With r2SCAN+D3(BJ), we obtain for tetragonal Ti3AgGa2 (space group #123) a volume of the conventional unit cell (Z = 1) of 93.23 Å³.
With r2SCAN meta-GGA, we obtain for rhombohedral Ag3Al (space group #166) a unit-cell volume (hexagonal axes) of 201.8 Å³ and a number of atoms in the cell of 12.
Calculations on orthorhombic Ti3Fe3Ir3Ga2Ge (space group #44) with r2SCAN meta-GGA yield a cell volume of 321.8 Å³ and a number of atoms in the cell of 24.
Calculations on orthorhombic SrNbVO6 (space group #33) with r2SCAN meta-GGA yield a cell volume V of 497.2 Å³ and a number of formula units Z of 4.
Calculations on 1T-GeI2 with BEEF-vdW yield a unit cell volume (3 atoms) of 121.5 Å³ and a volume per atom of 40.51 Å³.
Calculations on monoclinic ordered W0.75Mo0.25S2 (space group #6) with r2SCAN+D3(BJ) yield a unit-cell volume of 215.1 Å³ and a number of atoms in the cell of 12.
With DFT (PBEsol), we obtain for hexagonal Sm5MgBi3 (space group #193) a unit-cell volume (18 atoms) of 502.7 Å³ and a volume per atom of 27.93 Å³.
Calculations on K2CoH5 (space group P4/mmm) with DFT (PBE) yield a conventional cell volume (Z = 1) of 115.8 Å³.
Calculations on orthorhombic ZrRuRhZn (space group #47) with r2SCAN+rVV10 yield a conventional cell volume of 60.16 Å³ and a number of atoms in the cell of 4.
Calculations on orthorhombic InAlBSb3 (space group #31) with r2SCAN+D3(BJ)-ATM yield a unit cell volume of 318.9 Å³ and a number of formula units Z of 2.
Calculations on cubic Ba3SrAl2Os2O12 (space group #224) with r2SCAN meta-GGA yield a unit cell volume of 486.0 Å³ and a number of formula units Z of 2.
Calculations on monoclinic AlPS4 (space group #12) with rVV10 yield a cell volume V of 498.5 Å³ and a number of atoms in the cell of 24.
With TM, we obtain for Sr4As2O (space group I4mm) a volume of the unit cell (Z = 2) of 381.6 Å³.
With PET-OMat-S (machine-learned potential), we obtain for tetragonal TiCuAl2 (space group #123) a unit cell volume (4 atoms) of 58.82 Å³.
With DFT-LDA, we obtain for tetragonal TaIrCoAl (space group #99) a unit cell volume (4 atoms) of 53.18 Å³.
With LAK, we obtain for hexagonal TaN (space group #194) a cell volume (4 atoms) of 43.61 Å³ and a volume per atom of 10.90 Å³.
Calculations on tetragonal BaYZn2 (space group #123) with r2SCAN meta-GGA yield a volume of the unit cell of 109.6 Å³ and a number of atoms in the cell of 4.
Calculations on tetragonal ordered In0.75Al0.25P (space group #121) with DFT-LDA yield a unit cell volume (16 atoms) of 373.8 Å³.
With r2SCAN meta-GGA, we obtain for Cu2Al3 (space group P-3m1) a cell volume V of 72.70 Å³ and a number of formula units Z of 1.
Calculations on scheelite-type EuMoO4 with r2SCANh yield a volume of the conventional unit cell (Z = 4) of 339.4 Å³ and a volume per atom of 14.14 Å³.
Calculations on tetragonal CsRbNa2S2 (space group #99) with DFT (PBEsol) yield a unit cell volume of 169.6 Å³ and a number of atoms in the cell of 6.
Calculations on trigonal Hf3Pt2 (space group #164) with HSE06 hybrid DFT yield a unit cell volume (Z = 1) of 105.9 Å³ and a volume per atom of 21.18 Å³.
Calculations on tetragonal Co2NiAl3 (space group #123) with MACE-MPA-0 (machine-learned potential) yield a cell volume of 70.30 Å³ and a number of formula units Z of 1.
Calculations on rhombohedral Sn2Ge2C3 (space group #160) with PET-OMAD-S (machine-learned potential) yield a volume of the conventional unit cell (hexagonal axes, Z = 6) of 668.7 Å³ and a volume per atom of 15.92 Å³.
With HSE06 hybrid DFT, we obtain for tetragonal Sc4CoCu3 (space group #123) a volume of the unit cell (8 atoms) of 137.6 Å³ and a volume per atom of 17.21 Å³.
Calculations on monoclinic InGa2AlP3Sb (space group #8) with r2SCAN meta-GGA yield a conventional cell volume (16 atoms) of 378.4 Å³.
Calculations on rock-salt EuS with DFT (PBE) yield a unit cell volume of 200.2 Å³ and a number of atoms in the cell of 8.
With r2SCAN meta-GGA, we obtain for tetragonal W4CuAl5 (space group #123) a unit-cell volume of 150.6 Å³, a number of formula units Z of 1 and a volume per atom of 15.06 Å³.
Calculations on fluorite-type SrCl2 (space group Fm-3m) with optB88-vdW yield a conventional cell volume of 341.8 Å³, a number of formula units Z of 4 and a volume per atom of 28.48 Å³.
Calculations on tetragonal Fe2CoPt (space group #139) with EAM (force field) yield a conventional cell volume of 95.17 Å³ and a number of formula units Z of 2.
With r2SCAN+D4, we obtain for triclinic H2PO2Cl (space group #1) a unit cell volume (Z = 2) of 177.8 Å³ and a volume per atom of 14.82 Å³.
With DFT (PBEsol), we obtain for tetragonal KLiZnTe2 (space group #119) a unit-cell volume (10 atoms) of 276.7 Å³ and a volume per atom of 27.67 Å³.